First-principles data

Formula	Space group	Case	Method	Remark	Result
Li2O	Fm-3m	holes	r²SCAN + SOC	-	S (300 K, doping 1e+18 cm⁻³) 739 μV/K; S (300 K, doping 1e+19 cm⁻³) 541 μV/K; S (300 K, doping 1e+20 cm⁻³) 344 μV/K; S (300 K, doping 1e+21 cm⁻³) 162 μV/K
La4ZrP5	I4	-	r²SCAN+rVV10	metallic, and in good metals electrons carry most of the heat	Pugh's ratio B/G 1.59; longitudinal sound velocity 5.37 km/s; transverse speed of sound 3.14 km/s; mean acoustic wave velocity 3.49 km/s; characteristic Debye temperature Θ 353 K; minimal lattice thermal conductivity (k$_{min}$) 0.75 W/m-K
Mg1 Mo3 S4	P-1	-	r2SCAN	-	magnetization M 0.00 μB per atom
As1 Rh6 Zn5	Immm	-	r2SCAN	-	V$_{zz}$ at the As nucleus -2.64 ×10²¹ V/m²; EFG asymmetry parameter η at the As site 0.51; magnitude of e²qQ/h at the As site 19.9 MHz; highest NQR transition frequency for As 10.4 MHz